Computed values

Compound, Space group, Theory, Remark, Result
InSi2Sb, #164, r²SCAN+rVV10, -, volume of the unit cell 202.4 Å³; number of atoms in the cell 8
AgLuTe2, #156, vdW-DF-cx, -, cell volume 119.8 Å³; number of atoms in the cell 4
PtRhSe2, R3m, rev-vdW-DF2, -, cell volume (hexagonal axes) 236.0 Å³; number of atoms in the cell 12
wurtzite ZnTe, P63mc, DFT (PBEsol), -, conventional cell volume 111.7 Å³; number of formula units Z 2
Ni2RhFe, #225, DFT-LDA, "doubtful: a missing or small moment may come from starting with too little spin, or none", volume of the conventional unit cell (Z = 4) 174.8 Å³
V2PdSi2, P4/mbm, BEEF-vdW, -, cell volume (10 atoms) 135.9 Å³; volume per atom 13.59 Å³
Ca16Al24Cr3O64Se, #82, r2SCAN meta-GGA, -, unit-cell volume 3199 Å³; number of formula units Z 2
BiMgSeS, #160, mBEEF, -, volume of the conventional unit cell (hexagonal axes) 276.8 Å³; number of atoms in the cell 12
Ga2CoNb, #123, MACE-MPA-0 (machine-learned potential), -, volume of the conventional unit cell 56.95 Å³; number of formula units Z 1
C49 TiSi2, #63, r2SCAN meta-GGA, -, cell volume 170.3 Å³; number of atoms in the cell 12
Cr2CuO3, #12, DFT (PBEsol), -, conventional cell volume 239.3 Å³; number of formula units Z 4
LaFAt2, #160, r²SCAN+D3(BJ), -, unit-cell volume (hexagonal axes) 396.3 Å³; number of atoms in the cell 12; volume per atom 33.02 Å³
Al12Pt6Ba, #166, r2SCAN meta-GGA, -, "unit cell volume (hexagonal axes, Z = 3) 991.8 Å³"
HgZnTeSe, P3m1, DFT (PBE), -, cell volume V 120.0 Å³; number of atoms in the cell 4
IrTa7, #200, SevenNet-0 (machine-learned potential), -, volume of the conventional unit cell 144.7 Å³; number of atoms in the cell 8
AuCsICl2, #139, r2SCAN meta-GGA, -, unit-cell volume (20 atoms) 722.6 Å³
AlY3N, #221, DFT (PBEsol), -, unit cell volume 105.2 Å³; number of formula units Z 1
LiRuAlSi, F-43m, r2SCAN meta-GGA, -, unit cell volume 203.4 Å³; number of formula units Z 4
NbTa2, #139, PET-MAD-S 1.6 (machine-learned potential), -, conventional cell volume (6 atoms) 109.2 Å³
CrLiNa2O3, #136, PBE+U, -, unit cell volume 371.8 Å³; number of atoms in the cell 28; volume per atom 13.28 Å³
V2OF9, #8, r²SCAN+U+rVV10, -, unit-cell volume 638.4 Å³; number of atoms in the cell 48
H-phase AlTi2C, -, LAK, -, unit cell volume 112.5 Å³; number of atoms in the cell 8
CrNaF6, #225, DFT (PBEsol), -, unit-cell volume 533.5 Å³; number of formula units Z 4
NaLa2TlTe4, P2/m, B3LYP, -, unit cell volume 312.4 Å³; number of formula units Z 1